Simulation summary

formula  symmetry  case  functional  remark  calculated band gap [eV]  measured
orthorhombic MgSnO3 (magnesium metastannate)  Pnma  -  HSE06  -  3.99  MgSnO3 (phase not stated): optical gap = 3.38 eV (film, direct allowed, spray-deposited from 1:1 Mg:Sn solution, annealed at 500 C, Tauc plot)
trigonal BaO6PbTe  P312  -  r2SCAN  -  2.33  -
NaCaUBr6  P-31c  -  HSE06  -  3.09  -
tetragonal Ni5Pd4  I4/mmm  -  HSE06  -  0.00  -
Cs3CaCd2F9  P-3m1  -  HSE06  -  6.57  -
CaFeIr  Imma  -  r2SCAN  -  0.00  -
monoclinic AsCd2ClSb2  C2/c  -  HSE06  -  1.06  -
V2MoFe  Fm-3m  -  PBEsol  -  0.00  -
tetragonal AsHfTi  I4/mmm  -  PBEsol+DMFT  -  0.00  -
cubic AuCuLa2  Fm-3m  -  r2SCAN  -  0.00  -
hexagonal Ir2O9Se3  P63/m  -  HSE06  -  3.18  -
trigonal B4N4NbO6Sn2V  P312  -  HSE06  -  2.53  -
Li4PtO4  I4/m  -  HSE06  doubtful: it relaxed to a cell whose proportions differ from the given one's by over 8%  0.75  -
tetragonal MgS (magnesium monosulfide)  P42/mnm  under 2 GPa  r2SCAN  -  4.21  -
trigonal AgMnSe2 (11-20)  P-3m1  7.5 Å thick film  PBEsol+DMFT  -  0.00  -
TaNb9  P4/mmm  -  HSE06  -  0.00  -